First-principles data

Task: estimate the r2SCAN result for tetragonal Mg$_4$ScS$_5$ (space group I4/mmm).
Answer: bulk modulus 84 GPa

Task: estimate the HSE06 + spin-orbit coupling result for holes in HfTiS4 (space group C2/m).
Answer: Seebeck coefficient at 300 K (doping 1e+18 per cm³) 559 μV/K, Seebeck coefficient at 300 K (doping 1e+19 per cm³) 363 μV/K, Seebeck coefficient at 300 K (doping 1e+20 per cm³) 181 μV/K and Seebeck coefficient at 300 K (doping 1e+21 per cm³) 52 μV/K

Task: estimate the PET-MAD-S 1.6 (machine-learned potential) result for substitutional Nb on the Ti site ($\mathrm{Nb_{Ti}}$) in tetragonal Ti$_4$O$_5$ (space group I4/m) (1 out of 16).
Answer: substitution energy 1.26 eV

Task: estimate the r2SCAN result for triclinic AgTe$_2$F$_9$ (space group P$\bar{1}$).
Answer: elastic constant (C44) 15.2 GPa, elastic constant (C55) 12.3 GPa, elastic constant (C66) 12.7 GPa, elastic constant (C14) 4.9 GPa, elastic constant (C15) 2.1 GPa and elastic constant (C16) -0.5 GPa

Q: What does r2SCAN give for BaIr2Sn4 (space group Pnma)?
A: The resistivity times mean free path along worst axis is 73.2 ×10⁻¹⁶ Ω m².

Task: estimate the r2SCAN+rVV10 result for lautite (CuAsS).
Answer: elongation of the equilibrium shape 1.04, flatness of the equilibrium shape 1.076, share of the equilibrium shape on its main form of face 19 %, mean surface energy of the equilibrium shape 0.63 J/m², formation energy of a 5 nm particle -0.142 eV per atom and sphericity of the equilibrium shape 0.96

Task: estimate the r2SCAN+rVV10 result for triclinic C$_{16}$H$_{26}$Cl$_2$N$_2$O$_{16}$ (space group P$\bar{1}$).
Answer: mean Bader basin volume (C) 8.5 Å³, mean Bader basin volume (H) 4.3 Å³, mean Bader basin volume (O) 16.4 Å³, mean Bader basin volume (N) 8.8 Å³ and mean Bader basin volume (Cl) 5.5 Å³

Q: What does r2SCAN + spin-orbit coupling give for electrons in chalcopyrite ZnSnP2 (space group I-42d)?
A: The highest power factor over relaxation time (300 K) is 23 ×10¹⁰ W/(m K² s), the highest power factor over relaxation time (600 K) is 73 ×10¹⁰ W/(m K² s) and the highest power factor over relaxation time (900 K) is 130 ×10¹⁰ W/(m K² s).

Task: estimate the HSE06 + spin-orbit coupling result for PbPdO2 (space group Imma).
Answer: undoped conductivity over relaxation time (a, 600 K) 0.00052 ×10¹⁸ per Ω m s, undoped conductivity over relaxation time (a, 900 K) 0.020 ×10¹⁸ per Ω m s, undoped conductivity over relaxation time (b, 600 K) 0.00041 ×10¹⁸ per Ω m s, undoped conductivity over relaxation time (b, 900 K) 0.017 ×10¹⁸ per Ω m s, undoped conductivity over relaxation time (c, 600 K) 0.00058 ×10¹⁸ per Ω m s and undoped conductivity over relaxation time (c, 900 K) 0.023 ×10¹⁸ per Ω m s

Task: estimate the r2SCAN result for orthorhombic ordered GaP$_{0.8}$As$_{0.2}$ (space group Imm2).
Answer: density 4.388 g/cm³, mean distance to the nearest neighbour 2.367 Å, lattice constant a 3.886 Å, lattice constant b 19.42 Å, lattice constant c 5.489 Å and mean distance from the Ga site to its 4 nearest neighbours 2.379 Å

Task: estimate the r2SCAN result for hexagonal CoIn$_6$Sn$_2$ (space group P$\bar{6}$2m).
Answer: sizes of spin moments (with spin-orbit coupling, Co) 0.62 μB

Task: estimate the r2SCAN+rVV10 result for amorphous 49.6In$_2$O$_3$·45SnO$_2$·5.4Ga$_2$O$_3$ (remark: a learned potential made the glass; this method failed its lab check; its conductivities tend to be low).
Answer: Allen-Feldman thermal conductivity (600 K) 0.884 W/(m K)